Computed values

We ran PBEsol on tetragonal Sc2InGaN4 (space group P4/mmm) and found that its unit cell volume is 89.90 Å³ and its number of formula units Z is 1.
When RhCuAg4 (space group Pmmm) is calculated with N12, the unit cell volume is 93.86 Å³ and the number of atoms in the cell is 6.
We ran LDA on rhombohedral Zr2AsTe2 (space group R-3m) and found that its unit cell volume (hexagonal axes, 15 atoms) is 363.9 Å³ and its volume per atom is 24.26 Å³.
When tetragonal Sr2InAg4Ga3 (space group P-4m2) is calculated with r2SCAN, the unit cell volume (10 atoms) is 226.5 Å³ and the volume per atom is 22.65 Å³.
We ran HSE12 on tetragonal Hf2Si (space group I4/mcm) and found that its unit cell volume is 224.1 Å³ and its number of atoms in the cell is 12.
We ran AM05 on YCO (space group C2/m) and found that its unit cell volume (12 atoms) is 166.7 Å³ and its volume per atom is 13.89 Å³.
We ran AM05 on Hf2Ni3Cu3 (space group R32) and found that its unit cell volume (hexagonal axes) is 314.9 Å³ and its number of atoms in the cell is 24.
When monoclinic LaScTcO6 (space group C2) is calculated with r2SCAN, the unit cell volume is 481.3 Å³, the number of atoms in the cell is 36 and the volume per atom is 13.37 Å³.
We ran HSE06 on BeHgMnSe3 (space group Imm2) (remark: not the ground state) and found that its unit cell volume is 285.5 Å³ and its number of atoms in the cell is 12.
When Cu2HgSnSe2S2 (space group Fmm2) is calculated with PBEsol, the unit cell volume is 721.9 Å³, the number of formula units Z is 4 and the volume per atom is 22.56 Å³.
We ran r2SCAN on Ge4Se3S (space group Cm) and found that its unit cell volume is 457.1 Å³ and its number of atoms in the cell is 16.
We ran r2SCAN on Ca4YO5 (space group I4/m) and found that its unit cell volume is 274.4 Å³, its number of formula units Z is 2 and its volume per atom is 13.72 Å³.
When Ti2Nb7V (space group P4mm) is calculated with PBE, the unit cell volume (10 atoms) is 174.9 Å³ and the volume per atom is 17.49 Å³.
We ran rSCAN on cubic BaSnO3 and found that its unit cell volume (5 atoms) is 70.92 Å³.
When trigonal SnGe2SeTe2 (space group P3m1) is calculated with MACE-MPA-0 (machine-learned potential), the unit cell volume (Z = 1) is 171.9 Å³.
We ran PBE on Y2Al3BN6 (space group P3m1) and found that its unit cell volume is 147.5 Å³, its number of formula units Z is 1 and its volume per atom is 12.29 Å³.
When hexagonal TiCo (space group P-6m2) is calculated with LDA, the unit cell volume is 25.07 Å³ and the number of formula units Z is 1.
We ran SCAN on BaPd2PSb (space group P4mm) and found that its unit cell volume is 116.5 Å³ and its number of formula units Z is 1.
When Zr5AuZn4 (space group P4/mmm) is calculated with r2SCAN, the unit cell volume (10 atoms) is 186.5 Å³.
We ran PBE on 4H-ZnS (space group P63mc) and found that its unit cell volume (8 atoms) is 161.4 Å³.
We ran r2SCAN on monoclinic HfTaPt4 (space group C2/m) and found that its unit cell volume is 199.8 Å³ and its number of formula units Z is 2.
When Zr2CoZn (space group P4/mmm) is calculated with PET-OMat-S (machine-learned potential) (remark: not the ground state), the unit cell volume (4 atoms) is 69.36 Å³.
When triclinic In2SiSe5 (space group P-1) is calculated with r²SCAN+rVV10, the unit cell volume (32 atoms) is 895.0 Å³ and the volume per atom is 27.97 Å³.
When tetragonal Sr2NbTiO6 (space group P4/mmm) is calculated with PW91, the unit cell volume is 128.4 Å³, the number of formula units Z is 1 and the volume per atom is 12.84 Å³.